Simulation summary

formula & symmetry & method & result \\
\hline
VMoN2 & P-3m1 & DFT-LDA & volume of the unit cell (Z = 1) 36.05 Å³; volume per atom 9.013 Å³ \\
Ba3Sr3Pd4 & Amm2 & DFT (r2SCAN) & volume of the unit cell 648.2 Å³; number of atoms in the cell 20 \\
double perovskite Cs$_{2}$AgAsBr$_{6}$ & - & DFT (PBEsol) & volume of the unit cell 1261 Å³; number of atoms in the cell 40 \\
Ba2CaMoO6 & C2/m & hybrid DFT (HSE06) & volume of the unit cell 294.1 Å³; number of atoms in the cell 20 \\